Simulation summary

At the PBEsol level, ordered Mg0.75Hg0.25Te [P-43m, No. 215] (remark: doubtful: two programs disagree under PBEsol) shows a coefficient of linear expansion at 300 K averaged over the three principal axes of 3.464 ppm/°C.
According to r2SCAN+U, NaBa3NpO6 [R-3c] has a volume of 18 Å³ per atom.
At the r2SCAN+U level, Sr2MnUO6 [P21/c] shows a bulk-to-shear modulus ratio of 2.40, a longitudinal sound velocity of 5.31 km/s, a S-wave velocity VS of 2.75 km/s, a mean sound velocity vm of 3.08 km/s, a TD of 378 K and a minimum lattice thermal conductivity of 1.0 W/m·K.
According to r2SCAN+rVV10, Sr3Zn2Sb4 [C2/m] has an ωp of 1.32 eV, a Fermi velocity vF (rms) of 4.18 ×10⁵ m/s, a product of electrical resistivity ρ and carrier mean free path λ of 126 ×10⁻¹⁶ Ω m², a minimum unscreened plasma frequency of 0.41 eV, a largest principal plasma frequency of 1.70 eV and a resistivity × MFP along the best axis of 79.1 ×10⁻¹⁶ Ω m².
At the r2SCAN level, Pd2ZrGe [Cmcm] shows an unscreened Drude plasma frequency ħω_p of 3.97 eV, a smallest eigenvalue of the unscreened plasma frequency tensor of 3.22 eV, an energy of the lowest-lying plasmon of 16.41 eV, an absorptance averaged over the solar spectrum in the opaque limit of 46 %, a T_vis of a 10 nm film of 21 % and a spectral extent of optical hyperbolicity of 0.00 eV.
At the r2SCAN+rVV10 level, monoclinic HfO2(10-1) deposited on orthorhombic MgGeN2(100) shows a work of separation W_sep of 2.22 J m-2, a shortest distance across the interface of 1.82 Å and a dipole-induced potential shift at the interface of 0.342 eV.
According to r2SCAN shifted to the HSE06 gap, lithium magnesium orthosilicate [P21/c, No. 14] has a long-wavelength limit of the optical refractive index n∞ of 1.57, a clamped-ion dielectric permittivity ε(∞) of 2.48, a refractive index at 589 nm of 1.59, a long-wavelength Δn of 0.007, a birefringence Δn at 589 nm of 0.007 and a reciprocal dispersive power of 71.
At the r2SCAN+rVV10 level, ZnIn2GeN4 [Pc, No. 7] shows a volume of 13 Å³ per atom.
According to HSE06+SOC, BaCaZnSb2 [Cmc21] has a relaxation-time-normalized electrical conductivity of the undoped crystal parallel to the c axis at 300 K of 0.0012 ×10¹⁸ per Ω m s, a relaxation-time-normalized electrical conductivity of the undoped crystal parallel to the c axis at 600 K of 0.095 ×10¹⁸ per Ω m s and a relaxation-time-normalized electrical conductivity of the undoped crystal parallel to the c axis at 900 K of 0.51 ×10¹⁸ per Ω m s.
At the r2SCAN level, Li2Ca5F12 [C2/m, No. 12] shows a 2p-projected electron count per F site in the occupied bands of 5.8 and a barycentre of the filled part of the F 2p band referenced to the valence band edge Ev of -1.64 eV.
At the r2SCAN level, In4Ga5Sn2 [P2/m, No. 10] shows an ωp of 6.46 eV, a Fermi velocity vF (rms) of 9.76 ×10⁵ m/s, a product of electrical resistivity ρ and carrier mean free path λ of 12.2 ×10⁻¹⁶ Ω m², a minimum unscreened plasma frequency of 6.26 eV, a largest principal plasma frequency of 6.68 eV and a resistivity × MFP along the best axis of 11.7 ×10⁻¹⁶ Ω m².
At the r2SCAN+D3(BJ) level, P3S3O2 [I4/mmm] shows a formation energy from the elements of -0.1 eV per atom.
At the HSE06 level, MnPo [P4/nmm, No. 129] shows a calculated band gap Eg of 1.8 eV.
At the HSE06 level, Nb on Zr's site next to Sc on Zr's site in monoclinic ZrO2 [P21/c] shows a binding energy of the complex for EF at midgap (energy cost of separating the pair) of 0.27 eV, a binding energy of the complex for EF at the CBM (energy cost of separating the pair) of -0.15 eV and a binding energy of the complex for neutral pair from neutral constituents (energy cost of separating the pair) of 3.47 eV.
According to r2SCAN, ordered Hf0.75Ti0.25C [Pm-3m, No. 221] has a volume of 12 Å³ per atom.
Experiment gives BaPbO3 (perovskite, Pm-3m) a density of 8.3 g/cm³. According to r2SCAN, orthorhombic barium metaplumbate has a shear modulus G of 41.4 GPa, a modulus of elasticity of 111 GPa, a Poisson's ratio of 0.34, a ρ_calc of 8.26 g/cm3, a B of 118 GPa and an elastic anisotropy index Aᵁ of 1.2.
According to r2SCAN with HSE06 band edges, the point defect S_i in SrSnS3 [Pnma, No. 62] has a ZPL energy for electron capture by the +2 charge state of 0.88 eV and a classical activation energy for non-radiative electron capture by a centre of charge +2 of 0.00 eV.
According to r2SCAN+U, Rb2Pu3AsO12 [P-1, No. 2] has a 4s-projected electron count per As site in the occupied bands of 0.7, a barycentre of the filled part of the As 4s band referenced to the valence band edge Ev of -9.22 eV, a 4p-projected electron count per As site in the occupied bands of 1.1, a barycentre of the filled part of the As 4p band referenced to the valence band edge Ev of -5.66 eV, a 2p-projected electron count per O site in the occupied bands of 4.6 and a barycentre of the filled part of the O 2p band referenced to the valence band edge Ev of -3.01 eV.
At the r2SCAN level, Sr2VO3(PO4) [Cm, No. 8] shows a calculated band gap Eg of 3.7 eV.
According to r2SCAN, LaNi2Al [R-3m, No. 166] has an unscreened Drude plasma frequency ħω_p of 4.77 eV, a smallest eigenvalue of the unscreened plasma frequency tensor of 3.70 eV, an energy of the lowest-lying plasmon of 12.84 eV, a −Re(ε)/Im(ε) at a wavelength of 633 nm of 0.32, an absorptance averaged over the solar spectrum in the opaque limit of 39 % and a T_vis of a 10 nm film of 29 %.
According to r2SCAN, delta-gadolinium pyrosilicate [Pnma, No. 62] has a NN Si–O separation of 1.61 Å and a NN Gd–O separation of 2.26 Å.
At the G₀W₀@r2SCAN level, Zr2NiCu [P21/m, No. 11] shows an inelastic lifetime τ of 2 eV electrons in the G0W0 approximation of 4.1 fs, an inelastic mean free path of electrons at 2 eV from one-shot GW of 1.3 nm, an inelastic mean free path of electrons at 5 eV from one-shot GW of 0.4 nm, a hot-hole lifetime at 2 eV (G0W0) of 7.5 fs and a hole IMFP at 2 eV (G0W0) of 0.9 nm.
According to optB86b-vdW, CaPdN [P42/mmc, No. 131] has a formation energy from the elements of -0.7 eV per atom.
At the r2SCAN level, Pd2AgSn [Fm-3m, No. 225] shows a shear modulus G of 26.9 GPa, a modulus of elasticity of 75.9 GPa, a Poisson's ratio of 0.41, a ρ_calc of 10.9 g/cm3, a B of 144 GPa and an elastic anisotropy index Aᵁ of 11.